Crystal	Space group	Method	Result
Fe₁₀O₉F₁₁	Pm	r2SCAN+U shifted to the HSE06 gap	refractive index at 589 nm (at 39° from a) 2.01; refractive index at 589 nm (along b) 2.16; refractive index at 589 nm (at 41° from c) 2.19
YbCoO₃	Pnma	r2SCAN+U shifted to the HSE06 gap	refractive index at 589 nm (along a) 2.37; refractive index at 589 nm (along b) 2.39; refractive index at 589 nm (along c) 2.34
Ag₄NiTeO₆	P1̄	r2SCAN+U shifted to the HSE06 gap	refractive index at 589 nm (at 32° from c) 2.37; refractive index at 589 nm (at 42° from b) 2.40; refractive index at 589 nm (at 24° from a) 2.42
NiMnO(BO₃)	Pc	r2SCAN+U shifted to the HSE06 gap	refractive index at 589 nm (at 26° from a) 2.03; refractive index at 589 nm (at 29° from c) 2.27; refractive index at 589 nm (along b) 2.35
AcCuTeO6	P312	r2SCAN shifted to the HSE06 gap	refractive index at 589 nm (across c) 2.24; refractive index at 589 nm (along c) 2.06
NH₄KI₂	I4₁/amd	r2SCAN shifted to the HSE06 gap	refractive index at 589 nm (across c) 1.75; refractive index at 589 nm (along c) 1.74
K₂Pt(CN)₄Cl₂	P2₁/c	r2SCAN shifted to the HSE06 gap	refractive index at 589 nm (along c) 1.71; refractive index at 589 nm (perpendicular to the bc plane) 1.76; refractive index at 589 nm (along b) 1.80
LuBiO4	P21/c	r2SCAN shifted to the HSE06 gap	refractive index at 589 nm (at 36° from c) 2.42; refractive index at 589 nm (along b) 2.47; refractive index at 589 nm (at 43° from a) 2.53